DFT results

[rev-vdW-DF2] Dy2O2IBr (P4mm) (remark: 4f levels left out): depth of a free layer's highest filled level below the vacuum's = 6.39 eV, calculated excess of a free layer's least direct gap over its band gap = 0.21 eV, calculated excess of a free layer's band gap over the crystal's = 0.12 eV, step in the vacuum level across a free layer = 0.08 eV